Compound  Space group  System  Theory  Remark  Result
InHg6AgSi4O4F24  P1  -  HSE06  -  calculated energy gap including spin-orbit interaction 1.67 eV
Ca2FeIr4Si3  P-4m2  -  r2SCAN  -  calculated energy gap including spin-orbit interaction 0.00 eV
Ti0.733Zr0.267S3  P21/m  random alloy  HSE06  -  calculated energy gap including spin-orbit interaction 1.31 eV; calculated smallest valence-to-conduction band separation at the same k-point 1.33 eV; calculated Eg bowing factor 0.12 eV
Hf2NiS4  Fd-3m  -  HSE06  -  calculated energy gap including spin-orbit interaction 0.00 eV
Hf7As4  C2/m  -  r2SCAN  -  calculated energy gap including spin-orbit interaction 0.00 eV
CoTa6As2  P-62m  -  r2SCAN  -  calculated energy gap including spin-orbit interaction 0.00 eV
TiInCuTe3  P21/m  -  HSE06  -  calculated energy gap including spin-orbit interaction 0.05 eV
Al8In7Zn8BiO32  C2/m  -  r2SCANh  -  calculated energy gap including spin-orbit interaction 2.83 eV; ρ_calc 5.78 g/cm^3; ΔE vs. competing phases 107 meV atom⁻¹
Pt2DyGe2  P4/nmm  -  r2SCAN  4f levels left out  calculated energy gap including spin-orbit interaction 0.00 eV
Sc4CaTe6  Cmcm  -  r2SCAN+rVV10  -  calculated energy gap including spin-orbit interaction 0.00 eV
Pt2Sr13  P-1  -  r2SCAN  -  calculated energy gap including spin-orbit interaction 0.00 eV
Pt7MnSb2  I4/mmm  -  r2SCAN  -  calculated energy gap including spin-orbit interaction 0.00 eV
PtNi2Ca  R-3m  -  r2SCAN  -  calculated energy gap including spin-orbit interaction 0.00 eV
Ir5Rh4Ni  P4/mmm  -  r2SCAN  -  calculated energy gap including spin-orbit interaction 0.00 eV
ScYSb2  R-3m  -  HSE06  -  calculated energy gap including spin-orbit interaction 0.00 eV
InPtNd  P-62m  -  r2SCAN  4f levels left out  calculated energy gap including spin-orbit interaction 0.00 eV